Calculated properties

With rev-vdW-DF2, we obtain for Hf2PtS2Se4 (P3m1) a volume of the unit cell (Z = 1) of 204.6 Å³ and a volume per atom of 22.73 Å³. Calculations on Ag$_{2}$Y$_{6}$C (P2$_{1}$/c) with r2SCAN meta-GGA yield a unit-cell volume (18 atoms) of 465.5 Å³ and a volume per atom of 25.86 Å³.